Computed values

[r2SCAN shifted to the HSE06 gap+SOC] IrKRb2F6 [C2/m, No. 12]: direct absorption edge (α = 1 μm⁻¹) = 8.14 eV, calculated absorption onset relative to the band gap = 3.68 eV, direct absorption edge (α = 10 μm⁻¹) = 9.12 eV, coefficient of direct absorption for 589 nm light = 0.00 per μm, ideal solar cell efficiency for a 0.5 μm thick absorber with direct absorption only = 0.0 %
[r2SCAN+rVV10] Ag2TlRbCl6 [R3, No. 146]: DOS effective mass m_d* of the conduction band = 0.67 m0, CB effective density of states at 300 K = 1.4e+19 cm^-3, energy separation to the next conduction band = 2.52 eV, hole mass = 2.1 m0, valence band DOS mass = 7.5 m0, effective density of states at the valence band edge at 300 K = 5.2e+20 cm^-3
[GW (G0W0@r2SCAN)] LiNdTiO4 [P4/nmm] (remark: 4f levels left out): calculated electronic band gap = 4.54 eV
[r2SCAN] Sn4Zn3AgBa2 [P-4m2, No. 115]: n(Ba 5p) per atom summed over filled states = 6.0, occupied Ba 5p band center relative to the Fermi level = -13.73 eV, n(Ag 4d) per atom summed over filled states = 9.8, occupied Ag 4d band center relative to the Fermi level = -4.96 eV, n(Zn 3d) per atom summed over filled states = 10, occupied Zn 3d band center relative to the Fermi level = -7.50 eV
[r2SCAN+U] maricite-type sodium iron phosphate: Na-projected ⟨ω_ph⟩ = 220 cm-1, Fe-projected ⟨ω_ph⟩ = 192 cm-1, P-projected ⟨ω_ph⟩ = 638 cm-1, O-projected ⟨ω_ph⟩ = 503 cm-1
[r2SCAN] HfCo3B2 [P6/mmm]: n(Hf 5d) per atom summed over filled states = 3.0, occupied Hf 5d band center relative to the Fermi level = -3.28 eV, n(Co 3d) per atom summed over filled states = 7.8, occupied Co 3d band center relative to the Fermi level = -2.37 eV, n(B 2p) per atom summed over filled states = 2.6, occupied B 2p band center relative to the Fermi level = -4.46 eV
[r2SCAN shifted to the HSE06 gap] Au5Rb7O2 [Immm, No. 71]: long-wavelength refractive index = 2.12, optical dielectric constant = 4.48, n(589 nm) = 2.27, long-wavelength birefringence = 0.060, refractive-index anisotropy at 589 nm = 0.071, direct absorption edge (α = 1 μm⁻¹) = 2.31 eV
[r2SCAN+rVV10] rhombohedral RbTmO2(0001) with a cubic Ag(111) overlayer: minimum interfacial distance = 3.57 angstrom, interface dipole Δ = 3.03 eV
[HSE06] LiCs2SbCl6 [Fm-3m, No. 225]: calculated electronic band gap = 3.79 eV
[r2SCAN] thortveitite (scandium disilicate): net magnetic moment μ = 0.00 μB/atom
[r2SCAN+rVV10] W(110) on ThO2(111) (fluorite structure): interfacial distance = 1.43 angstrom
[r2SCAN] Hf5Ge2Sb2 [Cmce, No. 64]: G-modulus = 48 GPa, Young's modulus = 128 GPa
[r2SCAN+SOC] MnNa6O4 [P63mc, No. 186]: spin magnetization = 0.39 T
[r2SCAN] TiMnRh2 [P4/mmm]: ε_1 at 633 nm = 6.9, dielectric loss factor ε″ at 633 nm wavelength = 23
[HSE06] CaSnO3 (calcium stannate) [I4/mcm, No. 140], on the lattice of SrSnO3: average nearest-neighbor distance = 2.158 angstrom, average of the 8 shortest interatomic distances from the Ca site = 2.679 angstrom
[r2SCAN+D3(BJ)] ordered Nb2Te0.5Se0.5 [Imma, No. 74]: volume per atom = 20.5 A^3/atom